{"compound": "IrSiY", "space_group": "Pnma, no. 62", "method": "r²SCAN", "plasma frequency [eV]": 2.66, "rms Fermi velocity [×10⁵ m/s]": 3.85, "resistivity times mean free path [×10⁻¹⁶ Ω m²]": 28.2, "lowest plasma frequency [eV]": 2.13, "highest plasma frequency [eV]": 3.05, "resistivity times mean free path along best axis [×10⁻¹⁶ Ω m²]": 21.1}
{"compound": "Ti4V9", "space_group": "R-3m, no. 166", "method": "r²SCAN", "plasma frequency [eV]": 2.28, "rms Fermi velocity [×10⁵ m/s]": 1.35, "resistivity times mean free path [×10⁻¹⁶ Ω m²]": 14.4, "lowest plasma frequency [eV]": 1.64, "highest plasma frequency [eV]": 2.53, "resistivity times mean free path along best axis [×10⁻¹⁶ Ω m²]": 12.2}
{"compound": "La3Pt", "space_group": "Pnma, no. 62", "method": "r²SCAN", "plasma frequency [eV]": 2.05, "rms Fermi velocity [×10⁵ m/s]": 2.53, "resistivity times mean free path [×10⁻¹⁶ Ω m²]": 31.6, "lowest plasma frequency [eV]": 2.01, "highest plasma frequency [eV]": 2.08, "resistivity times mean free path along best axis [×10⁻¹⁶ Ω m²]": 30.1}
{"compound": "AuBe2Pt3", "space_group": "P4/mmm, no. 123", "method": "r²SCAN", "plasma frequency [eV]": 6.51, "rms Fermi velocity [×10⁵ m/s]": 9.14, "resistivity times mean free path [×10⁻¹⁶ Ω m²]": 11.6, "lowest plasma frequency [eV]": 5.52, "highest plasma frequency [eV]": 6.95, "resistivity times mean free path along best axis [×10⁻¹⁶ Ω m²]": 10.5}
{"compound": "Ag2CuMg5", "space_group": "Pbam, no. 55", "method": "r²SCAN", "plasma frequency [eV]": 6.65, "rms Fermi velocity [×10⁵ m/s]": 10.3, "resistivity times mean free path [×10⁻¹⁶ Ω m²]": 12.1, "lowest plasma frequency [eV]": 6.16, "highest plasma frequency [eV]": 6.91, "resistivity times mean free path along best axis [×10⁻¹⁶ Ω m²]": 11.5}
{"compound": "Ga4SnBi", "space_group": "F-43m", "method": "r²SCAN", "plasma frequency [eV]": 9.79, "rms Fermi velocity [×10⁵ m/s]": 13.5, "resistivity times mean free path [×10⁻¹⁶ Ω m²]": 7.20}
{"compound": "TiPt6Al", "space_group": "P4/mmm", "method": "r²SCAN", "plasma frequency [eV]": 3.40, "rms Fermi velocity [×10⁵ m/s]": 3.64, "resistivity times mean free path [×10⁻¹⁶ Ω m²]": 17.0, "lowest plasma frequency [eV]": 3.38, "highest plasma frequency [eV]": 3.43, "resistivity times mean free path along best axis [×10⁻¹⁶ Ω m²]": 16.9}
{"compound": "Sn5Te6", "space_group": "R-3m", "method": "r2SCAN+rVV10", "plasma frequency [eV]": 2.70, "rms Fermi velocity [×10⁵ m/s]": 4.85, "resistivity times mean free path [×10⁻¹⁶ Ω m²]": 34.6, "lowest plasma frequency [eV]": 2.44, "highest plasma frequency [eV]": 2.82, "resistivity times mean free path along best axis [×10⁻¹⁶ Ω m²]": 31.9}
{"compound": "BiIn14Sb", "space_group": "Amm2, no. 38", "method": "r²SCAN", "plasma frequency [eV]": 5.74, "rms Fermi velocity [×10⁵ m/s]": 9.15, "resistivity times mean free path [×10⁻¹⁶ Ω m²]": 14.8, "lowest plasma frequency [eV]": 5.17, "highest plasma frequency [eV]": 6.24, "resistivity times mean free path along best axis [×10⁻¹⁶ Ω m²]": 13.5}
{"compound": "GeMn3N", "space_group": "Pm-3m, no. 221", "method": "r²SCAN", "plasma frequency [eV]": 3.98, "rms Fermi velocity [×10⁵ m/s]": 4.33, "resistivity times mean free path [×10⁻¹⁶ Ω m²]": 15.1, "spin polarisation of current [%]": 33}
{"compound": "Hf3N6Sc2Ta", "space_group": "C2/m, no. 12", "method": "r²SCAN", "plasma frequency [eV]": 5.72, "rms Fermi velocity [×10⁵ m/s]": 7.46, "resistivity times mean free path [×10⁻¹⁶ Ω m²]": 11.9, "lowest plasma frequency [eV]": 4.76, "highest plasma frequency [eV]": 6.90, "resistivity times mean free path along best axis [×10⁻¹⁶ Ω m²]": 8.54}
{"compound": "Fe9YZr2", "space_group": "R-3m, no. 166", "method": "r²SCAN", "plasma frequency [eV]": 2.93, "rms Fermi velocity [×10⁵ m/s]": 3.12, "resistivity times mean free path [×10⁻¹⁶ Ω m²]": 19.6, "lowest plasma frequency [eV]": 2.31, "highest plasma frequency [eV]": 3.19, "resistivity times mean free path along best axis [×10⁻¹⁶ Ω m²]": 16.5}
{"compound": "As4Fe4Zr3", "space_group": "Pm, no. 6", "method": "r²SCAN", "plasma frequency [eV]": 1.02, "rms Fermi velocity [×10⁵ m/s]": 1.61, "resistivity times mean free path [×10⁻¹⁶ Ω m²]": 81.8, "lowest plasma frequency [eV]": 0.76, "highest plasma frequency [eV]": 1.17, "resistivity times mean free path along best axis [×10⁻¹⁶ Ω m²]": 64.5}
{"compound": "AlTi3Zn", "space_group": "Cmcm, no. 63", "method": "r²SCAN", "plasma frequency [eV]": 3.59, "rms Fermi velocity [×10⁵ m/s]": 4.21, "resistivity times mean free path [×10⁻¹⁶ Ω m²]": 18.2, "lowest plasma frequency [eV]": 1.59, "highest plasma frequency [eV]": 4.28, "resistivity times mean free path along best axis [×10⁻¹⁶ Ω m²]": 13.0}
{"compound": "AuGa3Pd4Sr2", "space_group": "P-4m2, no. 115", "method": "r²SCAN", "plasma frequency [eV]": 4.65, "rms Fermi velocity [×10⁵ m/s]": 6.02, "resistivity times mean free path [×10⁻¹⁶ Ω m²]": 14.3, "lowest plasma frequency [eV]": 3.33, "highest plasma frequency [eV]": 5.18, "resistivity times mean free path along best axis [×10⁻¹⁶ Ω m²]": 11.6}
{"compound": "ScTi3", "space_group": "P6_3/mmc, no. 194", "method": "r²SCAN", "plasma frequency [eV]": 3.05, "rms Fermi velocity [×10⁵ m/s]": 2.77, "resistivity times mean free path [×10⁻¹⁶ Ω m²]": 16.1, "lowest plasma frequency [eV]": 2.76, "highest plasma frequency [eV]": 3.19, "resistivity times mean free path along best axis [×10⁻¹⁶ Ω m²]": 15.5}
{"compound": "Mn3Ni12Zn", "space_group": "P4/mmm, no. 123", "method": "r²SCAN", "plasma frequency [eV]": 4.66, "rms Fermi velocity [×10⁵ m/s]": 4.37, "resistivity times mean free path [×10⁻¹⁶ Ω m²]": 11.8, "lowest plasma frequency [eV]": 4.19, "highest plasma frequency [eV]": 4.88, "resistivity times mean free path along best axis [×10⁻¹⁶ Ω m²]": 10.4}
{"compound": "YPdSi2", "space_group": "Pnma", "method": "r²SCAN", "plasma frequency [eV]": 3.47, "rms Fermi velocity [×10⁵ m/s]": 5.23, "resistivity times mean free path [×10⁻¹⁶ Ω m²]": 22.6, "lowest plasma frequency [eV]": 2.96, "highest plasma frequency [eV]": 3.95, "resistivity times mean free path along best axis [×10⁻¹⁶ Ω m²]": 18.3}
{"compound": "CuPd6Sb2", "space_group": "C2/m, no. 12", "method": "r²SCAN", "plasma frequency [eV]": 5.34, "rms Fermi velocity [×10⁵ m/s]": 6.79, "resistivity times mean free path [×10⁻¹⁶ Ω m²]": 12.1, "lowest plasma frequency [eV]": 4.51, "highest plasma frequency [eV]": 6.28, "resistivity times mean free path along best axis [×10⁻¹⁶ Ω m²]": 9.43}
{"compound": "Al6Co5Rh", "space_group": "Cmmm, no. 65", "method": "r²SCAN", "plasma frequency [eV]": 3.56, "rms Fermi velocity [×10⁵ m/s]": 5.58, "resistivity times mean free path [×10⁻¹⁶ Ω m²]": 24.2, "lowest plasma frequency [eV]": 2.93, "highest plasma frequency [eV]": 3.86, "resistivity times mean free path along best axis [×10⁻¹⁶ Ω m²]": 20.9}
{"compound": "MgPd3Sn4Sr2", "space_group": "P-4m2, no. 115", "method": "r²SCAN", "plasma frequency [eV]": 4.81, "rms Fermi velocity [×10⁵ m/s]": 6.87, "resistivity times mean free path [×10⁻¹⁶ Ω m²]": 15.1, "lowest plasma frequency [eV]": 3.86, "highest plasma frequency [eV]": 5.22, "resistivity times mean free path along best axis [×10⁻¹⁶ Ω m²]": 12.6}
{"compound": "Zr5Se8", "space_group": "Cm", "method": "r2SCAN+rVV10", "plasma frequency [eV]": 2.30, "rms Fermi velocity [×10⁵ m/s]": 3.31, "resistivity times mean free path [×10⁻¹⁶ Ω m²]": 31.9, "lowest plasma frequency [eV]": 0.39, "highest plasma frequency [eV]": 2.82, "resistivity times mean free path along best axis [×10⁻¹⁶ Ω m²]": 20.4}
{"compound": "ErHg2", "space_group": "P6/mmm", "method": "r²SCAN", "plasma frequency [eV]": 5.75, "rms Fermi velocity [×10⁵ m/s]": 7.79, "resistivity times mean free path [×10⁻¹⁶ Ω m²]": 12.2, "lowest plasma frequency [eV]": 5.02, "highest plasma frequency [eV]": 6.99, "resistivity times mean free path along best axis [×10⁻¹⁶ Ω m²]": 8.23}
{"compound": "BaPtSi4", "space_group": "C2/m, no. 12", "method": "r²SCAN", "plasma frequency [eV]": 2.56, "rms Fermi velocity [×10⁵ m/s]": 5.44, "resistivity times mean free path [×10⁻¹⁶ Ω m²]": 43.7, "lowest plasma frequency [eV]": 1.84, "highest plasma frequency [eV]": 2.89, "resistivity times mean free path along best axis [×10⁻¹⁶ Ω m²]": 35.1}